Compound	Space group	Case	Method	E_ads(H) on an anion [eV]
(100) zircon-type gadolinium vanadate surface	-	on: anion, u: V 3	r2SCAN+U with 3 eV on V	-0.50
(001) AgFe2Mo3O12 surface	P-1	-	r2SCAN+U	-0.33
(111) double perovskite Lu2NiMnO6 surface	-	-	r2SCAN+U	-1.96